Simulation summary

r²SCAN run on V5Mn4Fe2 in P4/mmm, (001)-oriented surface finished: surface energy = 2.84 J/m2
revTPSS run on L21 Ni2ZrAl finished: formation energy = -0.59 eV/atom
r²SCAN+rVV10 run on Bi2ZrS5 in Cmcm finished: electrons per atom (filled shells, Bi 6s) = 1.9, band centre from the valence band top (filled shells, Bi 6s) = -10.10 eV, electrons per atom (filled shells, Bi 6p) = 2.1, electrons per atom (filled shells, Zr 4d) = 2.6, electrons per atom (filled shells, S 3p) = 4.7, band centre from the valence band top (filled shells, S 3p) = -2.46 eV
r²SCAN run on HfTeO5 in C2/c finished: mean Bader basin volume (Hf) = 10.0 Å³, mean Bader basin volume (Te) = 8.3 Å³, mean Bader basin volume (O) = 13.8 Å³
r²SCAN run on Ca2LaRuO6 in P-1, calculated at 600 K finished: frequency below which heat is carried (50%) = 54 cm-1, frequency below which heat is carried (90%) = 232 cm-1
LDA run on AsS2 in P-3m1 finished: density of states within about 0.2 eV of the Fermi level = 0.421 states/eV per atom, mean Fermi velocity = 5.292 10⁵ m/s, energy relative to the C2/m structure = 60.77 meV/atom
HSE06 run on Cu2MgSiSe4 in Pmn21, Al on Mg's site finished: emission width at 300 K (hole capture at charge 0) = 0.31 eV
r²SCAN run on Rh3CuNi4 in P4/mmm, on the lattice of Rh3CuAl4 finished: lowest optical phonon at the zone centre (negative if imaginary) = 82.51 cm⁻¹